Q: What does r2SCAN give for vanadium dioxyfluoride [Cc]?
A: The conventional cell volume is 195.0 Å³ and the number of atoms in the cell is 16.

Task: estimate the MS2 result for willemite (zinc silicate).
Answer: cell volume V (hexagonal axes) 1561 Å³ and number of formula units Z 18

Q: What does SevenNet-l3i5 (machine-learned potential) give for FeO [Cmcm] (remark: doubtful: it relaxed to a cell whose proportions differ from the given one's by over 8%)?
A: The cell volume is 99.47 Å³, the number of formula units Z is 4 and the volume per atom is 12.43 Å³.

Q: What does r2SCAN give for Ti2VGa3 [Immm]?
A: The unit cell volume (12 atoms) is 188.0 Å³ and the volume per atom is 15.67 Å³.

Q: What does EAM (force field) give for Ni3Al2AgCu9 [Cm]?
A: The cell volume (30 atoms) is 383.6 Å³.

Task: estimate the AM05 result for alpha-Ti [P63/mmc].
Answer: unit cell volume 33.76 Å³ and number of atoms in the cell 2

Q: What does r2SCAN+rVV10 give for NdTaO4 [P2/c]?
A: The cell volume V is 157.4 Å³ and the number of formula units Z is 2.

Q: What does PET-MAD-S 1.6 (machine-learned potential) give for Pd2Ga [I4/mcm]?
A: The unit cell volume (12 atoms) is 179.5 Å³.